| Formula | Symmetry | Functional | Remark | net moment m per formula unit [μB] |
|---|---|---|---|---|
| H8Mn3P2O12 | P21/c | PBEsol+U | not the ground state | 15.0 |
| hexagonal CaNi(CN)₂ | P6₃/mmc, no. 194 | r2SCAN+rVV10 | - | 0.00 |
| monoclinic CaMnI₄ | C2/m, no. 12 | r2SCAN+U+rVV10 | - | 0.00 |
| CdI2-type CoBr₂ | - | rev-vdW-DF2 | other calculations of this phase find no net moment | 2.98 |